DFT results

| compound | theory | K$_0$ [GPa] | experiment |
|---|---|---|---|
| H$_4$NI phase III | HSE06+D3 | 12 | H4NI (8-coordinate, Pm-3m): bulk modulus 18.8 GPa (8-coordinate polymorph) |